Simulation summary

WC predicts that Au2Nb3 [I4/mmm] (uniaxial [001] strain of +1.5%) has a density of states N(E) averaged over approximately EF ± 0.2 eV of 0.712 states/eV per atom. DFT (r2SCAN) gives ordered Hf0.5Zr0.5O2 [P2_1] a V/N of 11 Å^3/atom. DFT (r2SCAN) predicts that RhRuY [Imma] has an yttrium 4d density of states at the Fermi energy per eV per yttrium atom of 0.29, a ruthenium 4d density of states at the Fermi energy per eV per ruthenium atom of 1.10 and a rhodium 4d density of states at the Fermi energy per eV per rhodium atom of 0.69. DFT (r2SCAN) predicts that Ca2H3Br [P-3m1] has a V/N of 15 Å^3/atom. DFT (r2SCAN) predicts that FeMgY4 [C2/m] has a mean Bader charge on yttrium atoms of 0.83 e, a mean Bader charge on magnesium atoms of -1.17 e and a mean Bader charge on iron atoms of -2.13 e. DFT (r2SCAN) predicts that OsSbTe [P2_1/c] has an energy offset between the first and second valence bands of 0.14 eV. DFT (r2SCAN) gives TaTi2Zr3N6 [C2/m] a bare Drude plasma energy of 7.61 eV, a lowest of the three principal unscreened plasma energies of 7.45 eV, a lowest plasmon frequency of 3.34 eV, an energy width of the transparent range above the plasmon of 0.00 eV, a localized surface plasmon resonance quality factor −ε1/ε2 at 633 nm of 3.7 and a solar absorptance at zero transmittance of 16 %. DFT (r2SCAN) predicts that Ag3Sc2 [I4/mmm] has a cell parameter a of 3.496 Å, a c-axis lattice parameter of 15.66 Å, a crystal density of 7.173 g/cm^3, a mean nearest-neighbour distance of 2.908 Å, a shortest center-to-vertex distance in the Sc coordination polyhedron of 2.896 Å and a longest Sc bond length in the first coordination shell of 3.496 Å. r2SCAN+rVV10 predicts that I4/mmm In(110) on Im-3m K(100) has a work of interfacial separation of 0.821 J/m2, a minimum atom–atom distance between film and substrate of 3.49 Å and a work function of In minus that of K of 1.88 eV. DFT (PBEsol) gives La4AsTe7 [P-4m2] (remark: without LO-TO splitting) a highest Γ-point phonon frequency of 163 cm^-1. r2SCAN+rVV10 with HSE06 band edges gives the ZrGe2(010) (Cmcm)/Pb2ZrTiO6(110) (I4mm) [perovskite (100)] contact (remark: this method failed a lab check: a barrier's change between two metals on one substrate) a hole injection barrier of 3.07 eV. DFT (r2SCAN) gives PtCo2Hf8 [C2/m] a bare Drude plasma energy of 1.92 eV, a lowest of the three principal unscreened plasma energies of 1.79 eV, a lowest plasmon frequency of 16.17 eV, a solar absorptance at zero transmittance of 44 %, a fraction of daylight transmitted by a 10-nm-thick film of 22 % and a bandwidth of hyperbolic dispersion of 0.00 eV.